DFT results

- Li₃MnFe₂F₁₂ in P2₁/c: r2SCAN+U ΔH_f -2.86 eV per atom
- Mn2CoGa in P4/mmm: PBE density 7.70 g cm⁻³, energy relative to competing phases 86 meV atom⁻¹, energy of cohesion 3.92 eV per atom, total density of states (TDOS) at E_F 0.37 per eV per atom
- Ca₄In₃Si in Im3̄m: r2SCAN cell volume per atom 26.9 A^3/atom
- zinc-blende GaP in F4̄3m, under biaxial strain of +1.6% in the (001) plane: AM05 m_e* 0.31 m_0 [observed: GaP (F-43m): electron mass = 0.25 m_e (n-type, cyclotron mass, B along [100], pulsed-field cyclotron resonance)]
- PtPoO₄ in P2₁/c: r2SCAN+rVV10 density 10.82 g cm⁻³, energy relative to competing phases 20 meV atom⁻¹, energy of cohesion 4.22 eV per atom
- IrCo₂ in P3̄m1, neutral Co antisite on the Ir site, 27-atom host supercell, Ir-rich regime: PBEsol (remark: not the ground state) formation energy E_f -0.32 eV
- Cu₂GeSe₃ in Cc: r2SCAN density 5.61 g cm⁻³, energy relative to competing phases 12 meV atom⁻¹, energy of cohesion 3.50 eV per atom [observed: Cu2GeSe3 (Imm2): density = 5.65 g/cm³]
- NbTa₃ in P4/mmm: PET-MAD-S 1.6 (machine-learned potential) (remark: without LO-TO splitting) highest-frequency Γ mode without LO–TO splitting 176 1/cm
- GdNi₃Sn₂ in P6/mmm: r2SCAN highest magnetic moment on any atom 7.20 μB, μ_0M_s 0.84 T, magnitude of the spin polarisation of the Fermi-level density of states 2 %, ferromagnetic stabilization energy relative to the lowest competing magnetic order 6 meV per magnetic atom
- CuPt-ordered Ga2AsSb in R3m: PBE density 5.191 g cm⁻³, nearest-neighbor distance averaged over all atoms 2.543 angstrom, cell length a 4.236 angstrom, c 20.76 angstrom, ⟨d⟩ from the Ga site to its 4 NNs 2.596 angstrom
- Mn₃O₅ in P1̄: r2SCAN+U (remark: the magnetic order is undecided) magnetization M 1.38 μ_B/atom
- YHS in P6̄m2, temperature: 300, bands: hse06, carriers: holes, doping: 19: AMSET (r2SCAN's bands fitted to HSE06's, with spin-orbit coupling) hole mobility at room temperature (AMSET) 252 cm2/V·s, AMSET-calculated p-type mobility at room temperature along the axis with the second-highest mobility 345 cm2/V·s, relative contribution of polar optical phonons to hole scattering in the pure crystal at room temperature 94 %, polar optical phonon scattering rate of holes in the pure crystal at room temperature 25.0 per ps, AMSET-calculated mobility at room temperature for a hole concentration of 10¹⁹ cm⁻³ 182 cm2/V·s, AMSET electrical conductivity at room temperature for a hole concentration of 10¹⁹ cm⁻³ 292 S/cm
- Hg₃S₂Te in C2, under biaxial strain of +3.6% in the (100) plane: PBE+D3(BJ) cell volume per atom 27.2 A^3/atom
- Ir₂PtPd₂Ni₃Si₄ in Pm: SevenNet-0 (machine-learned potential) cell volume per atom 13.3 A^3/atom
- Nb4Fe3RuSb4 in P-43m: PBEsol hole effective mass m_h* harmonically averaged over directions 0.942 m_0, shear modulus (VRH average) 81.32 GPa, aggregate Young's modulus Y (VRH) 212.6 GPa, ω_max(Γ) of the simulation cell 310.8 1/cm, mixing energy relative to NbFeSb and NbRuSb in the F4̄3m structure 12.92 meV atom⁻¹, Poisson's ratio ν_H in the Hill approximation 0.307
- K₃Y₂V₃O₁₂ in Ia3̄d: HSE06 calculated energy band gap 5.09 eV
- WVSeTe₃ in P3m1, in the WMoSeTe₃ lattice: LDA largest on-site spin moment 0.656 μB
- Rb₄NbSbCl₁₂ in P4/mmm: r2SCAN+rVV10 magnetization M 0.00 μ_B/atom
- Ba₂N in R3̄m: vdW-DF3-opt2 ionisation energy of a free-standing layer 3.09 eV, vacuum potential step across an isolated monolayer 0.00 eV, calculated band gap increase from bulk to freestanding monolayer 0.00 eV, net sheet magnetisation of a free-standing layer 0 μB per nm², E_exf 41.6 meV/Å^2
- Li₄NiWO₆ in C2: r2SCAN calculated smallest direct gap 2.68 eV
- sulvanite-type Cu₃NbS₄: HSE06 calculated energy band gap 2.69 eV
- FePdF₅ in C2: r2SCAN+U highest magnetic moment on any atom 3.97 μB, μ_0M_s 0.39 T
- germanium–silicon with 35% silicon content, doped with gallium to 10^20.12 atoms/cm³ and tin to 10^20 atoms/cm³ and grown at 750 °C in a hydrogen ambient of 10^0 bar: r2SCAN (remark: in holes, at the solubility limit) log₁₀(doping limit/cm⁻³) 20.69
- chalcopyrite AgInTe₂: PBEsol density 6.01 g cm⁻³ [observed: density = 6.12 g/cm³ (chalcopyrite, X-ray)]